Compound; Symmetry; System; Method; Remark; Result
Hf3ZrCN2; R3m; P replacing N (P_N) (next to 6 Hf), 1 in every 8 substituted; MS-PBEl; doubtful: it includes the strain energy of another functional's geometry; substitution energy 2.2 eV
okayamalite (Ca2SiB2O7); -; F replacing O (F_O), 4e (0.36, 0.86, 0.75), under optimal growth conditions for forming this defect; r²SCAN with HSE06 band edges; -; "formation energy with Fermi level at valence band top (charge +1) -3.16 eV; formation energy with Fermi level at valence band top (charge 0) 3.35 eV; formation energy with Fermi level at valence band top (charge -1) 8.99 eV"
K2BiSbS4; P2/m; -; r²SCAN+rVV10 shifted to the HSE06 gap; -; "calculated onset above band gap 0.71 eV; onset of direct absorption at 10 per μm 2.95 eV; direct absorption at 589 nm 0.19 per μm; efficiency of an ideal solar cell 0.5 μm thick by direct absorption 11.7 %"
titanium niobium telluride TiNb3Te6; P6322; double counting: fixed, bands: r2scan, kelvin: 600; r²SCAN+DMFT at 600 K with a fixed double counting; -; magnetic ions' share of the states at the poorer edge of the gap by DMFT, taken as 0 if there is no gap or a wide band sets it 0.00 %
barium aluminum silicide BaAlSi; P-6m2; -; r2SCAN; -; volume 28 Å³ per atom
sodium palladium tin fluoride Na2PdSnF8; P-1; -; r2SCAN; -; formation energy -2.5 eV per atom
rubidium strontium cadmium chloride RbSrCdCl5; C2/c; -; r2SCAN; -; r2SCAN gap without the coupling 4.71 eV
manganese cobalt silicide Mn2Co3Si; P-3m1; -; r2SCAN; -; strain at the best simple match to Ni(111) that keeps its symmetry 7.3 %
scandium cobalt rhodium boride ScCo2RhB; P4/mmm; -; r2SCAN; -; states at the Fermi level 0.31 per eV per atom
calcium cadmium selenide CaCdSe2; R-3m; -; SevenNet-l3i5 (machine-learned potential); -; "elastic constant C44 19.87 GPa; Poisson's ratio (Hill average) 0.336; longitudinal speed of sound in a polycrystal 4.107 km/s; transverse speed of sound in a polycrystal 2.043 km/s; elastic Debye temperature 233.2 K"
Y10RuIn3; P63/mmc; -; r2SCAN; -; "electrons per atom (filled shells, In 5p) 2.5; band centre from the Fermi level (filled shells, In 5p) -1.91 eV"
Y2FeRh2Ir2B4; Fmmm; -; r2SCAN; -; states at the Fermi level 0.18 per eV per atom
nickel zirconium sulfide NiZr4S8; C2/m; -; r2SCAN; -; states at the Fermi level 0.30 per eV per atom
CdSeS; P213; -; r²SCAN+rVV10; -; "shear modulus 25 GPa; Young's modulus 66 GPa"
Y4Cr2TaSbO14; C2/m; -; r²SCAN+U; -; bulk modulus 194 GPa
intermetallic Li4Cd; C2/m; -; r2SCAN; -; "permittivity at 633 nm (ε1) -12; permittivity at 633 nm (ε2) 2.8"
intermetallic Sc6MgFe2; Immm; -; r2SCAN; -; volume 21 Å³ per atom
C6H6CoN8O4; C2/c; -; HSE06; -; calculated band gap 4.5 eV
InGa3N4; Cm; In vacancy; r²SCAN with HSE06 band edges; further charges may be stable; "transition level above valence band (+3/+1) 0.86 eV; transition level below conduction band (+3/+1) 1.32 eV; transition level above valence band (+1/0) 0.94 eV; transition level below conduction band (+1/0) 1.25 eV; transition level above valence band (0/-1) 1.35 eV; transition level below conduction band (0/-1) 0.83 eV"
intermetallic Sc6MgSn; P4/mmm; -; r2SCAN; -; formation energy -0.2 eV per atom
CeGeSi; I41md; -; r2SCAN; -; "shear modulus 22 GPa; Young's modulus 59 GPa"
intermetallic Y2Mn2Co15; R-3m; -; r2SCAN; -; states at the Fermi level 0.58 per eV per atom
intermetallic Zr2FePtBi2; I-42d; -; r2SCAN; -; "bulk over shear modulus 2.32; longitudinal sound speed 4.32 km/s; transverse sound speed 2.26 km/s; mean sound speed 2.53 km/s; Debye temperature 271 K; minimum lattice thermal conductivity 0.64 W/(m K)"
intermetallic LaY2Al6; P6/mmm; -; r2SCAN; -; mean interband ε2 from 800 to 2500 nm 25
TaNb4; I4/m; (100) surface, ending in Nb over Nb and Ta; r2SCAN; -; outer atoms move out from slab middle (Nb) -0.28 Å
SrAl2Si2O8; P-3; -; HSE06; -; lowest optical phonon at the zone centre (negative if imaginary) 106.9 cm⁻¹
intermetallic La2MgIn; P4/mmm; -; r2SCAN; -; bulk modulus 42 GPa
film of rhombohedral InSe (0001) on orthorhombic BaTiO3 (100); -; -; r²SCAN+rVV10 with HSE06 band edges; -; "valence offset (film less substrate) 1.76 eV; conduction offset (film less substrate) -0.63 eV"
rubidium lithium molybdenum chloride RbLiMoCl6; C2; -; r²SCAN+U+rVV10; -; "energy above hull 49 meV/atom; density 2.61 g/cm³"
zirconium antimonide ZrSb; P63/mmc; -; r²SCAN+rVV10; -; volume 25 Å³ per atom
L21 YAu2In; -; -; vdW-DF2; -; lowest optical phonon at the zone centre (negative if imaginary) 64.74 cm⁻¹
intermetallic LaAu2Ga2Sn; P-3m1; -; r2SCAN; -; "width of hyperbolic range 0.00 eV; mean interband ε2 from 800 to 2500 nm 52"